At the r2SCAN with HSE06 band edges level, S vacancy in PtS [P42/mmc] (in the growth that favours it most) (remark: further charges may be stable) shows a formation energy with Fermi level in mid gap of 2.75 eV. At the r2SCAN+D4 level, As₂Te [#164] shows a bulk modulus of 38 GPa.